CdZn3S3Te in No. 156 by PET-OMAD-S+D3(BJ) (machine-learned potential) => bulk elastic modulus 66 GPa
α-(UO2)2(C2O4)(OH)2·2H2O by r2SCAN+rVV10 => bulk elastic modulus 32 GPa
Nb2CuZn2Al in No. 12 by PBEsol => bulk elastic modulus 166 GPa
LaBiIn2Se4 in No. 10 by r2SCAN+rVV10 => bulk elastic modulus 39 GPa
Nb2CrCo3 in No. 166 by r2SCAN => bulk elastic modulus 180 GPa
Sc2N in No. 186 by MACE-MPA-0 (machine-learned potential) => bulk elastic modulus 94 GPa
Mg3Pd2Sn in No. 123 by r2SCAN => bulk elastic modulus 72 GPa
Ti2TaC3 in No. 62 by r2SCAN => bulk elastic modulus 291 GPa
K8SrCaW4ReO20(AsO4) in No. 1 by r2SCAN => bulk elastic modulus 27 GPa
Y5NbN6 in No. 12 by r2SCAN => bulk elastic modulus 190 GPa
TcRu2 in No. 63 by r2SCAN => bulk elastic modulus 337 GPa
AuSnTe in No. 198 by r2SCAN+rVV10 => bulk elastic modulus 74 GPa